First-principles data

r²SCAN+U run on InUBr6 in R-3 finished: shortest U–Br bond length = 2.70 angstrom, shortest In–Br bond length = 3.23 angstrom
r²SCAN run on Y2Au3Ga2 in C2/m finished: second-order elastic constant C44 = 57.0 GPa, second-order elastic constant C55 = 40.6 GPa, second-order elastic constant C66 = 54.2 GPa, second-order elastic constant C15 = 1.7 GPa, second-order elastic constant C25 = -6.2 GPa, second-order elastic constant C35 = 6.6 GPa